Computed values

formula	symmetry	case	functional	remark	result
Nb (110) on a HfO2 (001) (tetragonal zirconia structure) substrate	-	-	r²SCAN+rVV10	this method failed a lab check: a work of adhesion's change between two substrates	W_sep 2.37 J/m^2; adhesion energy Wad (capped at twice the metal's surface energy) 2.37 J/m^2; contact angle θ 92.5 °
C15H17FN2O5	P2_1	-	r²SCAN+rVV10	-	electron effective mass 10.00 m_0
ZrCo2B2	I4/mmm	-	r²SCAN	-	ħω_p 5.84 eV; square root of the mean-square Fermi velocity 6.31 ×10⁵ m/s; ρ0λ product 9.34 ×10⁻¹⁶ Ω m²; lowest Drude plasma frequency 4.72 eV; ωp,max 7.60 eV; ρ × λ (best axis) 5.97 ×10⁻¹⁶ Ω m²
barium ferrite (BaFe12O19)	P6_3/mmc	-	r²SCAN+D4	-	heat of formation -1.83 eV per atom
CsSn4O8	I4/m	-	r²SCAN	-	Cs 5p orbital occupancy per atom 5.9; occupied Cs 5p band center relative to the Fermi level -10.41 eV; Sn 5s orbital occupancy per atom 0.8; occupied Sn 5s band center relative to the Fermi level -9.45 eV; Sn 5p orbital occupancy per atom 0.9; occupied Sn 5p band center relative to the Fermi level -7.38 eV
chalcopyrite BeSnP2	-	mobile electrons	r²SCAN with spin–orbit coupling	-	(PF/τ)_max (300 K, abs(S) ≥ 100 μV/K) 7.5 ×10¹⁰ W/(m K² s); (PF/τ)_max (600 K, abs(S) ≥ 100 μV/K) 26 ×10¹⁰ W/(m K² s)
Sr2Pd5Cu2Sb	P4/mbm	-	r²SCAN	-	absolute value of eQV_zz/h at the copper nucleus 32.5 MHz; highest nuclear quadrupole resonance frequency of copper 16.9 MHz; Vzz at the Sb nucleus 14.5 ×10²¹ V/m²; ηQ(Sb) 0.00; absolute value of eQV_zz/h at the antimony nucleus 191 MHz; highest nuclear quadrupole resonance frequency of antimony 57.2 MHz
Ba3Sr3As4P2	P-62m	-	r²SCAN with spin–orbit coupling	The undoped crystal's own electrons and holes change the coefficient by 10 μV/K or more up to 10¹⁸ per cm³ at 600 K and up to 10¹⁹ at 900 K, and the second set's often at heavier doping and lower temperature too. Those values, of which some even have their sign reversed, hang on the gap, and on giving electrons and holes the same relaxation time. r2SCAN usually makes a gap too narrow. HSE06 gives these bands a gap of 0.87 eV	intrinsic a-axis thermopower at room temperature 110 μV K⁻¹; intrinsic a-axis thermopower at 600 K 78 μV K⁻¹; intrinsic a-axis thermopower at 900 K 43 μV K⁻¹; intrinsic Scc(300 K) -627 μV K⁻¹; intrinsic Scc(600 K) -404 μV K⁻¹; intrinsic Scc(900 K) -351 μV K⁻¹
TaNbWAl9	Fmm2	neutral tantalum on the aluminum site (Ta_Al) (next to 8 Al, 1 Nb, 1 Ta and 2 W), 36-atom cell	HSE	-	electronic density of states near the Fermi level (within about 0.4 eV) 0.206 states/eV per atom
Mg3Al4O9	Cmm2	-	HSE	-	theoretical energy gap 4.59 eV
BaIrBi3	Pmn2_1	-	r²SCAN+rVV10	-	σ_abs/V for a small spherical nanoparticle in water at λ = 400–700 nm 14 μm²/μm³; σ_abs/V for a small spherical nanoparticle in water at λ = 700–1350 nm 6.0 μm²/μm³
Sc6Ag5In	Cmmm	-	r²SCAN	-	g(EF) 0.66 per eV per atom
In2Sn2O7	Fd-3m	-	HSE	-	theoretical energy gap 1.98 eV
La2NiZnC	P4/mmm	-	SCAN+rVV10	-	theoretical energy gap 0.00 eV
TiAl (101) on an YAlO3 (100) (orthorhombic perovskite type) substrate	-	-	r²SCAN+rVV10 with HSE06 band edges	-	Schottky barrier to the conduction band 2.67 eV
AgFe2SbTe4	Aem2	-1.2% biaxial strain in the (001) plane	GGA-PBEsol	-	volume 28.8 Å^3/atom